Calculated properties

self-consistent phonons (a learned potential corrected by r2SCAN, on DFT's structure as the potential relaxed it when warm) gives rhombohedral BiSnBa3Cs in #160 (temperature: 600) a vibrational entropy at 600 K by SCPH in a potential corrected to r2SCAN of 440.4 J/(mol K), a temperature from which it is stable by SCPH in a potential corrected to r2SCAN of 0.0 K and an anharmonicity σ, without zero-point motion, at 600 K by SCPH in a potential corrected to r2SCAN of 0.38.